{"formula": "Al₃Zr₁₂Mg", "sg": "Im-3m, cubic", "xc": "r²SCAN, harmonic, at constant volume", "CV(298 K) from r2SCAN harmonic phonons [J/(mol K)]": 376}
{"formula": "HgGa4As4Se", "sg": "R3m", "xc": "r²SCAN+rVV10, harmonic, at constant volume", "CV(298 K) from r2SCAN harmonic phonons [J/(mol K)]": 234}
{"formula": "Ba₂Ge₄Te₃Se₇", "sg": "R32, rhombohedral", "xc": "r²SCAN+rVV10, harmonic, at constant volume", "CV(298 K) from r2SCAN harmonic phonons [J/(mol K)]": 381}
{"formula": "HgMo2Te4", "sg": "R-3m", "xc": "r²SCAN+rVV10, harmonic, at constant volume", "CV(298 K) from r2SCAN harmonic phonons [J/(mol K)]": 165.9}
{"formula": "Ti₂Sc₃N₄", "sg": "C2/m, monoclinic", "xc": "r²SCAN, harmonic, at constant volume", "CV(298 K) from r2SCAN harmonic phonons [J/(mol K)]": 169.2}
{"formula": "Sc₂MgS₃", "sg": "P-3m1, trigonal", "xc": "r²SCAN, harmonic, at constant volume", "CV(298 K) from r2SCAN harmonic phonons [J/(mol K)]": 133.8}
{"formula": "AlAgK₂As₂", "sg": "Ibam, orthorhombic", "xc": "r²SCAN, harmonic, at constant volume", "CV(298 K) from r2SCAN harmonic phonons [J/(mol K)]": 142.8}
{"formula": "Ag2WSe4", "sg": "I-42m", "case": "element: Ag", "xc": "r²SCAN+rVV10, harmonic, at constant volume", "CV(298 K) from r2SCAN harmonic phonons [J/(mol K)]": 165.9}
{"formula": "ZnNiLa", "sg": "C2/m, monoclinic", "xc": "r²SCAN, harmonic, at constant volume", "CV(298 K) from r2SCAN harmonic phonons [J/(mol K)]": 72.6}
{"formula": "Sn₅Se₇", "sg": "C2/m, monoclinic", "xc": "r²SCAN+rVV10, harmonic, at constant volume", "CV(298 K) from r2SCAN harmonic phonons [J/(mol K)]": 290}
{"formula": "Zn₂Ba₃Sb₄", "sg": "C2/m, monoclinic", "xc": "r²SCAN+rVV10, harmonic, at constant volume", "CV(298 K) from r2SCAN harmonic phonons [J/(mol K)]": 219.6}
{"formula": "Zn₆Sr₅NaO₁₂", "sg": "P2₁, monoclinic", "xc": "r²SCAN, harmonic, at constant volume", "CV(298 K) from r2SCAN harmonic phonons [J/(mol K)]": 511}